First-principles data

SCAN+rVV10 predicts that BiCr$_2$Te$_6$ (space group P-31m, #162) (remark: another spin order may be lower) has a net magnetic moment per formula unit of 4.81 μB.
r2SCAN meta-GGA gives Tl3Fe3V2O11 (space group P1) a net magnetic moment of 5.00 μB/formula unit.
HSE06 hybrid DFT predicts that double perovskite NiMnIn$_2$O$_6$ has a net moment per formula unit of 5.0 μB.
r2SCAN meta-GGA predicts that LuNa$_3$F$_7$ (space group Cm, #8) has a magnetic moment of 1.00 μB per formula unit.
r2SCAN meta-GGA predicts that CuCo$_3$ (space group R-3m, #166) (remark: other calculations of this phase find no net moment) has a total magnetic moment of 5.43 μB/formula unit.
revPBE predicts that TiAl3O6 (space group R3) (remark: another spin order may be lower) has a total spin moment per formula unit of 1.0 μB.
r2SCAN meta-GGA predicts that anti-K2NiF4-type Ca$_4$P$_2$O has a total spin moment of 0.00 μB/formula unit.
r2SCANh gives BeMgLaH$_7$ (space group Cm, #8) a net magnetic moment per formula unit of 0.00 μB.
HSE06+D3 gives TiLaO$_2$N (space group P2$_1$2$_1$2$_1$, #19) a magnetic moment per formula unit of 0.00 μB.
r2SCAN+rVV10 predicts that Bi$_2$In$_5$Te (space group Cm, #8) has a total spin moment of 0.00 μB/formula unit.
r2SCAN+rVV10 gives Mg$_2$Ge$_2$AsP$_3$ (space group C2, #5) a total spin moment of 0.00 μB per formula unit.
r2SCAN meta-GGA predicts that AlB2-type MnB2 (space group P6/mmm) (remark: not the ground state) has a net moment of 2.86 μB/formula unit.